First-principles data

r²SCAN predicts that Ca₂N in Fd3̄m has a minimum Ca–N interatomic distance of 2.44 Å.